At the PBEsol level, ordered Zr0.5Hf0.5C [#123] (at the lattice parameters of ZrTaC2) shows a bulk modulus B of 308 GPa.
At the optB86b-vdW level, AlSbO3 [R-3] shows a calculated offset of the lowest direct gap above the band gap Eg in a free-standing single layer of 0.16 eV, a monolayer ionization potential of 5.46 eV, a vacuum-level shift from one side of a freestanding layer to the other of 0.00 eV, a calculated bandgap difference ΔEg (isolated layer minus bulk crystal) of 0.97 eV and a total magnetic moment per area of an isolated single layer of 0 μB per nm².